First-principles data

NiPtSb2 in P-3m1 by LDA → cell volume (Z = 1) 73.41 Å³, volume per atom 18.35 Å³
AuHgPb₈ in C222 by r2SCAN+rVV10 → cell volume (Z = 2) 584.8 Å³, volume per atom 29.24 Å³
benitoite-type BaTiGe₃O₉ by r2SCAN+rVV10 → cell volume 407.4 Å³, number of atoms in the cell 28
Sc₅Pt₂Au₃Sn₃Sb₂ in Imm2 by HSE06 → cell volume 659.7 Å³, number of atoms in the cell 30
Ga5P2As2Sb in I-4m2 by PET-OMAD-S (machine-learned potential) → cell volume (20 atoms) 453.3 Å³
AsSe2 in C2/m by HSE06+D3 → cell volume 602.0 Å³, number of formula units Z 8, volume per atom 25.08 Å³
BaCr2H6 in Cmmm by r2SCAN → cell volume (18 atoms) 211.5 Å³
Pd8GeSi3 in Pm by PBEsol → cell volume 170.2 Å³, number of formula units Z 1
Sc₂TiBiO₆ in R3 by PBEsol → cell volume (hexagonal axes) 369.1 Å³, number of formula units Z 3
TiCr2Ge6 in C222 by r2SCAN (remark: doubtful) → cell volume (18 atoms) 273.9 Å³, volume per atom 15.22 Å³
RaBaSiS4 in Pnma by r2SCAN+rVV10 → cell volume (Z = 4) 775.0 Å³, volume per atom 27.68 Å³
MoAg2 in Immm by PET-OMat-S (machine-learned potential) → cell volume (6 atoms) 100.8 Å³, volume per atom 16.79 Å³
Mn2P in P4/nmm by SevenNet-l3i5 (machine-learned potential) (remark: not the ground state) → cell volume (Z = 2) 67.98 Å³
Mg₇Zn₂Fe₂₁O₃₉N in Cm by r2SCAN → cell volume 1495 Å³, number of formula units Z 2, volume per atom 10.68 Å³
ZrSiSe in P4/nmm by r2SCAN → cell volume (Z = 2) 112.7 Å³
NbTi₂Te₂Se₄ in C2/m by r2SCAN+rVV10 → cell volume (Z = 2) 441.2 Å³, volume per atom 24.51 Å³